First-principles data

According to MACE-MPA-0 (machine-learned potential), orthorhombic In8Ga2AsPSb8 [#21] has a G_Hill of 19.70 GPa, a VRH-averaged elastic modulus E of 51.65 GPa, an isotropic Poisson ratio (VRH) of 0.311, an empirical Vickers hardness estimate of 2.975 GPa, a longitudinal wave speed c_L in a polycrystal of 3.657 km/s and a transverse acoustic velocity v_T in polycrystalline form of 1.916 km/s.
According to PET-MAD-S 1.6 (machine-learned potential), orthorhombic TaNbGe2Si2 [#38] has a G_Hill of 132.2 GPa, a VRH-averaged elastic modulus E of 305.9 GPa, an isotropic Poisson ratio (VRH) of 0.156, a longitudinal wave speed c_L in a polycrystal of 6.142 km/s, a transverse acoustic velocity v_T in polycrystalline form of 3.920 km/s and a Debye temperature derived from elastic moduli of 516.8 K.
According to SevenNet-l3i5 (machine-learned potential), tetragonal BaIrRhB2 [#119] has a G_Hill of 32.60 GPa, a VRH-averaged elastic modulus E of 87.37 GPa, an elastic stiffness coefficient c11 of 211.8 GPa, an elastic stiffness coefficient c12 of 89.79 GPa, an elastic stiffness coefficient c13 of 36.12 GPa and an elastic stiffness coefficient c33 of 122.2 GPa.
According to DFT (r2SCAN), hexagonal BaRh3Ge2 [#191] has a G_Hill of 72.39 GPa, a VRH-averaged elastic modulus E of 184.4 GPa, an elastic stiffness coefficient c11 of 214.7 GPa, an elastic stiffness coefficient c12 of 65.84 GPa, an elastic stiffness coefficient c13 of 104.0 GPa and an elastic stiffness coefficient c33 of 266.5 GPa.
At the PET-OMat-S (machine-learned potential) level, orthorhombic Mo2InSn3 [#42] shows a G_Hill of 59.72 GPa, a VRH-averaged elastic modulus E of 150.5 GPa, an isotropic Poisson ratio (VRH) of 0.260, a longitudinal wave speed c_L in a polycrystal of 4.609 km/s, a transverse acoustic velocity v_T in polycrystalline form of 2.624 km/s and a Debye temperature derived from elastic moduli of 314.0 K.
At the AM05 level, tetragonal ordered Mg0.5Cd0.5Se [#115] shows a G_Hill of 15.77 GPa, a VRH-averaged elastic modulus E of 42.57 GPa, an elastic stiffness coefficient c11 of 73.98 GPa, an elastic stiffness coefficient c12 of 28.16 GPa and an elastic stiffness coefficient c13 of 40.90 GPa.
At the PET-OMAD-S+D3(BJ) (machine-learned potential) level, C4Cl3CoO4Ge [R3] (on the lattice of C4Cl3CoO4Si) shows a G_Hill of 3.79 GPa, a VRH-averaged elastic modulus E of 9.97 GPa, an elastic stiffness coefficient c11 of 14.14 GPa, an elastic stiffness coefficient c12 of 8.79 GPa, an elastic stiffness coefficient c13 of 2.82 GPa and an elastic stiffness coefficient c33 of 24.01 GPa.
At the MACE-MPA-0 (machine-learned potential) level, monoclinic MgCdSn2O6 [#6] shows a G_Hill of 34.53 GPa, a VRH-averaged elastic modulus E of 92.93 GPa, a maximum zone-centre phonon frequency ω_max of the modelled cell of 641.5 cm⁻¹, a mixing enthalpy with respect to P21/m CdSnO3 and P21/m MgSnO3 of 16.17 meV per atom, an isotropic Poisson ratio (VRH) of 0.346 and a longitudinal wave speed c_L in a polycrystal of 5.236 km/s.
According to PET-OMAD-S (machine-learned potential), MgSnO3 [R3c] has a G_Hill of 88.25 GPa, a VRH-averaged elastic modulus E of 223.6 GPa, an elastic stiffness coefficient c11 of 286.2 GPa, an elastic stiffness coefficient c12 of 111.3 GPa, an elastic stiffness coefficient c13 of 100.3 GPa and an elastic stiffness coefficient c33 of 247.1 GPa.